First-principles data

At the r2SCAN+rVV10 shifted to the HSE06 gap level, BaMgSiSe$_4$ (P2$_1$/m) shows a theoretical onset above band gap of 0.87 eV, an onset of direct absorption at 10 per μm of 4.04 eV, a direct absorption at 589 nm of 0.00 per μm and an efficiency of an ideal solar cell 0.5 μm thick by direct absorption of 4.0 %. In experiments on SiC (4H, P63mc), the hole mass is 1 m_e (density-of-states). According to DFT-r2SCAN, 8H-SiC has an electron density of states mass of 0.88 m_e, an effective density of conduction states at 300 K of 2.1e+19 per cm³, a distance to the next conduction band of 0.08 eV, a hole mass of 1.2 m_e, a hole density of states mass of 2.4 m_e and an effective density of valence states at 300 K of 9.3e+19 per cm³. At the DFT-r2SCAN level, AgSeS (P2/m) shows a states at the Fermi level of 0.44 per eV per atom. According to r2SCAN+U, CaCrP$_2$O$_7$ (P$\bar{1}$) (T = 300 K) has a median speed (heat carriers along the worst direction) of 1.7 km/s and a median lifetime (heat carriers along the worst direction) of 4.2 ps.